DFT results

According to r2SCAN+rVV10, P-3m1 Ge2As2Te5(0001) on P-3m1 SrMg2Bi2(0001) has a work of separation of 0.52 J/m² and a shortest distance across of 2.94 Å.
According to DFT (r2SCAN), Sn on Si's site next to interstitial Na in diamond cubic Si (space group Fd-3m) has a binding energy (positive if they attract) (Sn_Si(0) + Na_i(+1) → Sn_Si–Na_i(+1)) of 0.12 eV.
At the r2SCAN, for the best-conducting or the mean polarisation level, Ge1 Mn5 (space group No. 65) (remark: above a zero of ε1 at 1.50 eV that is too damped to count) shows an energy of the lowest plasmon for the best-conducting or the mean polarisation of 16.56 eV.
According to r2SCAN+rVV10, Pm-3m SrTiO3(100) on Fm-3m TbN(100) has a work of separation of 1.39 J/m², a shortest distance across of 1.99 Å and an interface dipole of 1.47 eV.